Crystal, Functional, Remark, Result, experimental value
CeO2 (111) [Fm-3m] on a Cu2HgSiSe4 (010) [Pmn2_1] substrate, r2SCAN+rVV10 with HSE06 band edges, -, valence band step from Cu2HgSiSe4 to CeO2 -1.95 eV; conduction band step from Cu2HgSiSe4 to CeO2 0.485 eV, -
ZnO (11-20) [P6_3mc] on an InN (10-10) [P6_3mc] substrate, r2SCAN+rVV10 with HSE06 band edges, -, valence band step from InN to ZnO -0.95 eV; conduction band step from InN to ZnO 0.89 eV, "the interface of InN with ZnO: valence band offset = 0.82 eV (in size, (0001) face, photoemission), conduction band offset = 1.85 eV (in size, (0001) face, photoemission)"
"MoS2 (0001) [R3m] on a GeSb2Te4 (0001) [R-3m] substrate, fit 2", r2SCAN+rVV10 with HSE06 band edges, -, valence band step from GeSb2Te4 to MoS2 -0.885 eV; conduction band step from GeSb2Te4 to MoS2 0.298 eV, -
"Ga2AsP (100) [P-4m2] [zincblende (110)] on a Si3Ge (112) [P-4m2] [diamond structure (110)] substrate, fit 2", r2SCAN+rVV10, not checked against measurements, valence band step from Si3Ge to Ga2AsP -0.30 eV; conduction band step from Si3Ge to Ga2AsP 0.63 eV, -